Simulation summary

compound & symmetry & functional & result \\
\hline
Ti$_2$TaSiC$_2$ & P6$_3$/mmc, #194 & r²SCAN & unit cell volume (Z = 2) 148.2 Å³ \\
GeC & P3m1, #156 & GGA-PBEsol & volume of the unit cell (28 atoms) 332.7 Å³ \\
La$_2$AgCuGe$_4$ & P-4m2, #115 & GGA-PBE & cell volume V 181.3 Å³; number of atoms in the cell 8; volume per atom 22.66 Å³ \\
LiZn2ScO4 & Aem2 & r²SCAN & volume of the conventional unit cell 384.8 Å³; number of formula units Z 4; volume per atom 12.03 Å³ \\
Zn$_2$Ga$_3$InO$_8$ & R-3m, #166 & SevenNet-0 (machine-learned potential) & volume of the conventional unit cell (hexagonal axes) 480.6 Å³; number of formula units Z 3 \\
Mg$_2$VO$_3$ & C2/m, #12 & r²SCAN+U & conventional cell volume 229.2 Å³; number of atoms in the cell 24; volume per atom 9.550 Å³ \\
Sr2Cu2MgO2Se2 & I4/mmm & r²SCAN & unit cell volume (18 atoms) 301.6 Å³ \\
FeCo3 & P4/nmm & r²SCAN & cell volume 89.44 Å³; number of atoms in the cell 8 \\